{"formula": "Pt3In/Re(0001) system at a strain of +2% and a temperature of 250 °C", "xc": "RPBE", "lowest swap energy with the first subsurface layer [eV]": 0.74, "ΔE for CO adsorption [eV]": -0.879}